When Tl2CeGeS4 (P2/m) is calculated with r²SCAN+rVV10, the distance to the next valence band is 0.81 eV. When tetragonal FrK2Ga9 (I-4m2, tetragonal) is calculated with r²SCAN, the distance to the next valence band is 0.32 eV. We ran r²SCAN+rVV10 on rhombohedral In2ZrI6 (R-3, rhombohedral) and found that its distance to the next valence band is 0.46 eV. When triclinic C22H12S2 (P1, triclinic) is calculated with r²SCAN+rVV10, the distance to the next valence band is 0.12 eV.